compound  space group  system  functional  remark  result
Sb2F7  P2_1/m, #11  sulfur-on-fluorine substitution (SF), atomic position 2e: 0.34, 0.25, 0.62  r2SCAN+rVV10 with HSE06 band edges  further charges may be stable  zero-phonon transition energy for electron capture by the q = 0 defect 2.94 eV; Franck–Condon relaxation energy on electron trapping by the 0 charge state 1.10 eV; average vibrational quantum for electron capture by a centre of charge 0 56 meV; Huang–Rhys factor (lower bound) for electron capture in the 0 charge state 19.7; PL band maximum ħω_max for radiative capture of a CBM electron in charge state 0 1.84 eV
MgCd2SSe2  Imm2, #44  (010) slab, 12.6 Å thick  HSE12  -  theoretical Eg (direct) 2.914 eV
MgGeO3  -  (110)-oriented film, around 8 angstroms thick, outermost oxygen swapped out for selenium  DFT-LDA  doubtful  vacuum work function 5.05 eV
Mg2Ge3S3Se2  R-3m  -  GGA-PBEsol  -  frequency of the lowest Γ-point optical mode (negative values denote imaginary frequencies) 34.35 1/cm
Pb4GeSn3  Amm2  -  PET-MAD-S 1.6 (machine-learned potential)  without LO-TO splitting  top zone-centre optical mode 200 1/cm
CaMnO2  P4/mmm  1 + 1 superlattice  PBEsol+U  not the ground state  net spin moment 1.25 Bohr magnetons per atom
amorphous Ti47Si31Nb22 oxide  -  -  r2SCAN+rVV10  a learned potential made the glass  harmonic cV at 500 K 0.771 J g⁻¹ K⁻¹; harmonic cV at 600 K 0.807 J g⁻¹ K⁻¹
KAuP2  Cm, #8  -  B3PW91  -  theoretical Eg (direct) 2.039 eV
Th(BH4)3  Fm-3c, #226  -  r2SCAN meta-GGA  -  interband contribution to ε2 at 3 eV 0.70; interband contribution to ε2 at 5 eV 0.10
Hf2SnGeO8  Imm2, #44  -  TPSS  doubtful: it includes the strain energy of another functional's geometry  total energy with respect to the Immm-ordered phase 25.79 meV per atom
CsLi2ICl2  P21/m  -  r2SCAN+rVV10  -  mean Cs Bader volume 39.8 Å3; mean Li Bader volume 3.6 Å3; mean I Bader volume 56.2 Å3; mean Cl Bader volume 37.9 Å3
Ni10GaB3  Fm-3m, #225  -  r2SCAN meta-GGA  -  Ni 3d projected DOS at the Fermi level (states/eV per Ni atom) 0.62; Ga 4s projected DOS at the Fermi level (states/eV per Ga atom) 0.035; Ga 4p projected DOS at the Fermi level (states/eV per Ga atom) 0.23; B 2p projected DOS at the Fermi level (states/eV per B atom) 0.13
Ag3SO4F  P-43m, #215  under 8 GPa pressure  PET-MAD-S 1.6 (machine-learned potential)  -  frequency of the lowest Γ-point optical mode (negative values denote imaginary frequencies) -43.21 1/cm
Ag2CdSn3Se2S6  R-3m  (01-12) surface  r2SCAN+rVV10  may be polar  surface energy σ 0.58 J/m^2
Zr6RuTe2  P31m, #157  -  HSE06 hybrid DFT  -  density of states within about 0.4 eV of the Fermi energy 0.557 states/eV per atom
Li3MgSiN3  Pbca, #61  -  HSE06 hybrid DFT  -  theoretical energy gap 4.23 eV
TmMo2SbO9  C2/c  -  r2SCAN shifted to the HSE06 gap  -  long-wavelength index of refraction 2.06; ε∞ 4.23; refractive index at 589 nm 2.12; Δn (long-wavelength limit) 0.038; Δn at 589 nm 0.044; Abbe's number 24
RbLuS2(0001) with a V3B4(001) overlayer, fit 3  -  -  r2SCAN+rVV10  this method failed a lab check: work of separation  work of separation 0.280 J/m^2
YPdGa2  Cmcm, #63  -  r2SCAN meta-GGA  -  rms displacement u_rms of Ga along [100] at T = 298 K 0.089 angstrom; b-axis RMS displacement of Ga at 298 K 0.093 angstrom; u_rms of Ga along c at 298 K 0.077 angstrom
MnNpBr5  C2/c, #15  -  r2SCAN+U  -  EFG tensor eigenvalue Vzz for Mn -1.39 ×10²¹ V/m²; manganese electric field gradient (EFG) asymmetry parameter 0.52; absolute value of eQV_zz/h at the manganese nucleus 11.1 MHz; highest zero-field quadrupole resonance frequency of the Mn nuclei 3.19 MHz
SrCaAgIn  F-43m, #216  -  r2SCAN meta-GGA  -  G 14.8 GPa; E 38.9 GPa; negative ratio of transverse to axial strain 0.31; calculated density 4.96 g/cm³; bulk modulus (K) 35.0 GPa; AU 2.1
Ni2CoTi3(PO4)6  P1  -  r2SCAN+U  -  CBM effective mass 26.00 mₑ
NaAgGa2O4  P-3m1, #164  temperature: 900, bands: hse06, carriers: electrons, doping: 19  AMSET without the carriers' screening of phonons (r2SCAN's bands fitted to HSE06's, with spin-orbit coupling)  -  n-type carrier mobility at 900 K computed with AMSET 10 cm² V⁻¹ s⁻¹; second-best-axis μn at 900 K computed with AMSET 9 cm² V⁻¹ s⁻¹; Fröhlich scattering fraction for electrons in the impurity-free crystal at 900 K 97 %; polar optical phonon scattering rate of electrons in the pure crystal at 900 K 332.5 per ps; AMSET-calculated mobility at 900 K for an electron concentration of 10¹⁹ cm⁻³ 9 cm² V⁻¹ s⁻¹; electrical conductivity at an electron concentration of 10¹⁹ cm⁻³ and 900 K (AMSET) 14 S/cm
SnReS4  C2/m  -  r2SCAN-L  -  density of states within about 0.2 eV of the Fermi energy 0.393 states/eV per atom; spin polarization P close to the Fermi level 43.85 %; largest local spin magnetic moment μ_spin 1.992 μB